First-principles data

When PbH3BrClF [Pnma, orthorhombic] (at a pressure of 2 GPa) is calculated with r2SCAN+D3(BJ), the mean electron effective mass is 1.19 m_e.

We ran DFT-r2SCAN on SrAgF4 [C2/m, monoclinic] and found that its mean electron effective mass is 21.00 m_e.

We ran DFT-PBEsol on CaSrGe [F-43m, cubic] and found that its mean electron effective mass is 0.46 m_e.

When MgMnTeO6 [P312, trigonal] (at a pressure of 2 GPa) is calculated with DFT-PBEsol (remark: not the ground state), the mean electron effective mass is 0.82 m_e.

When NaY2BiO6 [R3, rhombohedral] is calculated with DFT-r2SCAN, the mean electron effective mass is 0.79 m_e.

We ran r2SCAN+rVV10 on Bi2TeSeBr2 [P3m1, trigonal] and found that its mean electron effective mass is 0.45 m_e.

We ran r2SCAN+D3(BJ) on LiScCl4 [P2/m, monoclinic] (remark: doubtful) and found that its mean electron effective mass is 1.48 m_e.

When Li3Ba2TaN4 [C2/c] is calculated with DFT-r2SCAN, the mean electron effective mass is 1.20 m_e.

When InScAl2N4 [I-4m2] (on the lattice of YScAl2N4) is calculated with DFT-HSE06, the mean electron effective mass is 0.21 m_e.

We ran r2SCAN+rVV10 on C18H10F2N2O [P-1, triclinic] and found that its mean electron effective mass is 6.00 m_e.

When IrTeI [P3m1, trigonal] is calculated with HSE06+D3(BJ) (remark: doubtful: it relaxed to a cell whose proportions differ from the given one's by over 8%), the mean electron effective mass is 0.41 m_e.

When K2AmCl6 [P21/c, monoclinic] is calculated with r2SCAN+rVV10, the mean electron effective mass is 8.00 m_e.

When Na2Si3O7·H2O [P21/c] is calculated with DFT-r2SCAN, the mean electron effective mass is 0.52 m_e.

When Ag2HfF8 [P-3m1] is calculated with DFT-r2SCAN, the mean electron effective mass is 1.10 m_e.

When C12H22O2 [P21, monoclinic] is calculated with r2SCAN+rVV10, the mean electron effective mass is 3.10 m_e.

When Ag7NbS6 [P1, triclinic] is calculated with DFT-r2SCAN, the mean electron effective mass is 0.28 m_e.

We ran DFT-r2SCAN on TlAgCaF6 [P42nm, tetragonal] and found that its mean electron effective mass is 0.67 m_e.

We ran r2SCAN+rVV10 on C12H26O2 [P21/c] and found that its mean electron effective mass is 3.20 m_e.

We ran r2SCAN+rVV10 on Cs6ICl5 [C2/m, monoclinic] and found that its mean electron effective mass is 0.41 m_e.

When Li2GeO3 [Cc] is calculated with DFT-PBEsol, the mean electron effective mass is 0.50 m_e.

We ran r2SCAN+rVV10 on NaAgZn2Br6 [C2/c, monoclinic] and found that its mean electron effective mass is 0.31 m_e.

We ran DFT-HSE06 on LiInO2 [R-3m] and found that its mean electron effective mass is 0.34 m_e.

We ran r2SCAN+rVV10 on NaCa2YBr8 [P2/m, monoclinic] and found that its mean electron effective mass is 3.20 m_e.

When K2LaAtO6 [Fm-3m] is calculated with DFT-r2SCAN, the mean electron effective mass is 0.45 m_e.

When ZrV2Se4 [Cm, monoclinic] is calculated with DFT-r2SCAN, the mean electron effective mass is 1.10 m_e.

When a 2D sheet of Pt2S3Se [C2/m, monoclinic] (2L) is calculated with DFT (LDA), the mean electron effective mass is 0.41 m_e.

We ran r2SCAN+rVV10 on RbKSnCl4 [I4mm, tetragonal] and found that its mean electron effective mass is 0.37 m_e.

When ZrTiRh2Sb2 [Pm, monoclinic] is calculated with DFT-r2SCAN, the mean electron effective mass is 0.77 m_e.

When Cs3PaU2O9 [P-3m1, trigonal] is calculated with DFT-r2SCAN, the mean electron effective mass is 4.80 m_e.

When Mg2PbBe2Te5 [R3m, rhombohedral] is calculated with DFT-r2SCAN, the mean electron effective mass is 0.84 m_e.

When Na9NTe3 [Pm-3m, cubic] is calculated with PBEsol+D3(BJ), the mean electron effective mass is 0.16 m_e.

We ran r2SCAN+rVV10 on C22H16F6O2S2 [P-1] and found that its mean electron effective mass is 2.50 m_e.